Computed values

HSE06 gives a nearest-neighbor $\mathrm{B_{Si}}$–$\mathrm{Va_{O}}$ pair in sinoite (Si$_{2}$N$_{2}$O) a (+/0) thermodynamic transition level above the valence band edge of 2.82 eV, a (+/0) thermodynamic transition level below the conduction band edge of 3.78 eV, a (0/-) thermodynamic transition level above the valence band edge of 3.91 eV and a (0/-) thermodynamic transition level below the conduction band edge of 2.70 eV. PET-OMat-S (machine-learned potential) predicts that Al$_{4}$Cu$_{2}$Rh in C2/m has a V/N of 14.1 Å3/atom. r2SCAN predicts that Sr4LaO(BO3)3 in Cm (remark: signs depend on the cell's orientation) has an e$_{11}$ of 0.04 C m⁻², an e$_{12}$ of 0.31 C m⁻², an e$_{13}$ of -0.17 C m⁻², an e$_{15}$ of 0.24 C m⁻², an e$_{24}$ of 0.27 C m⁻² and an e$_{26}$ of 0.42 C m⁻². SevenNet-l3i5 (machine-learned potential) gives IrMo$_{3}$Zr$_{2}$ in R$\bar{3}$m a wavenumber of the lowest-lying optical phonon at the Brillouin zone centre (negative if imaginary) of 63.63 cm⁻¹. r2SCAN gives Fe$_{4}$YGe$_{6}$ in I$\bar{4}$2m a theoretical energy gap of 0.00 eV. r2SCAN gives delafossite RhAgO$_{2}$ a Fröhlich polaron constant α of conduction electrons of 0.155, an electron polaron stabilization energy of 10 meV, a m*$_{pol}$ (electron) of 0.49 m₀ and a ⟨ħω_LO⟩ of 66 meV. r2SCAN gives Rh$_{2}$TaLaSb$_{2}$ in Pmn2$_{1}$ an absolute value of eQV_zz/h at the tantalum nucleus of 292 MHz and a frequency of the uppermost Ta NQR line of 59.7 MHz. r2SCAN predicts that IrMnCaGe$_{2}$(001) in I$\bar{4}$m2 (terminated by half a plane of Ca, with Ge beneath) has an electron work function of 2.30 eV. r²SCAN with hybrid band edges predicts that a-TiO$_{2}$/SiGe (remark: a learned potential made the glass; this method failed its lab check) has a hole barrier height of 3.253 eV. PBEsol gives Li$_{3}$PS$_{4}$ in I$\bar{4}$2m a V/N of 19.1 Å3/atom. r2SCAN predicts that CsKH2S2 in Pm has a V/N of 27.7 Å3/atom. r²SCAN+rVV10 gives a-HfZrSiO$_{x}$ (Hf:Zr:Si = 52:31:17) (remark: a learned potential made the glass; this method failed its lab check; its conductivities tend to be low) a κ$_{AF}$(300 K) of 0.798 W/(m K) and a thermal diffusivity (300 K) of 0.332 mm²/s. r2SCAN gives Ru3AlSi2 in P4/mmm a Ru 4d projected DOS at the Fermi level (states/eV per Ru atom) of 0.30, an Al 3p projected DOS at the Fermi level (states/eV per Al atom) of 0.097 and a Si 3p projected DOS at the Fermi level (states/eV per Si atom) of 0.083. r²SCAN shifted to the HSE06 gap predicts that CuGa2O4 in I41/amd has an absorption threshold for vertical transitions at α = 1 μm⁻¹ of 3.09 eV, a theoretical optical absorption onset relative to E$_{g}$ of 0.01 eV, an absorption threshold for vertical transitions at α = 10 μm⁻¹ of 3.18 eV, a direct absorption coefficient at 589 nm of 0.00 per μm and a photovoltaic efficiency limit of a 0.5 μm film from direct optical transitions of 3.6 %. HSE06 gives MnTiTe$_{4}$ in P$\bar{3}$m1 (P = 0.5 GPa) a magnetic moment of 0.52 μ_B/atom. r²SCAN shifted to the HSE06 gap gives TlBi3O4I2 in Amm2 a n (E ∥ a, λ = 589 nm) of 2.72, a b-axis refractive index at 589 nm of 2.71 and a refractive index n$_{c}$ at 589 nm of 2.52. PET-OMAD-S (machine-learned potential) gives MoRh6Ga in P4/mmm a B$_{0}$ of 251 GPa. r²SCAN+rVV10 predicts that YGe(010) [Cmcm] on top of YSi(010) [Cmcm], lattice match 3 has a work per unit area to separate the interface into two free surfaces of 2.45 J m⁻², a minimum distance across the interface d$_{min}$ of 2.96 Å and a contact potential difference (CPD) of 0.0934 eV. r²SCAN+rVV10 predicts that TiSbS$_{4}$ in P2/m has a bulk resistivity times mean free path along the axis where the product is largest of 285 ×10⁻¹⁶ Ω m². r²SCAN+rVV10 predicts that V$_{3}$Co$_{3}$Ni$_{2}$B$_{9}$N$_{9}$Cl$_{16}$ in P3m1 (remark: the magnetic order is undecided) has a maximum local magnetic moment of 2.62 Bohr magnetons, a μ$_{0M}$ of 0.07 T and a magnetic energy difference ΔE = E$_{other}$ − E$_{FM}$ (lowest-energy other order) of -19.2 meV per magnetic atom. r²SCAN-L gives $\mathrm{B_{C}}$ in Rh$_{6}$Mg$_{2}$C in Fm$\bar{3}$m (1-in-4 replacement) (remark: doubtful: it includes the strain energy of another functional's geometry) an energy of substitution of -0.68 eV. r²SCAN+rVV10 predicts that AlMnBa$_{2}$Te$_{5}$ in Cmc2$_{1}$ has a Ba 5d projected DOS at the Fermi level (states/eV per Ba atom) of 0.056, a Mn 3d projected DOS at the Fermi level (states/eV per Mn atom) of 0.18, an Al 3p projected DOS at the Fermi level (states/eV per Al atom) of 0.013, a Te 5s projected DOS at the Fermi level (states/eV per Te atom) of 0.006 and a Te 5p projected DOS at the Fermi level (states/eV per Te atom) of 0.31. r2SCAN gives Li$_{2}$SiB$_{12}$C in Ima2 a density ρ of 2.40 g cm⁻³, an energy above the convex hull of competing phases of 65 meV atom⁻¹ and a cohesion energy of 5.79 eV atom⁻¹. r²SCAN shifted to the HSE06 gap+SOC predicts that FrGeF5 in Imma has a n (E ∥ a, λ = 589 nm) of 1.46, a b-axis refractive index at 589 nm of 1.45 and a refractive index n$_{c}$ at 589 nm of 1.45.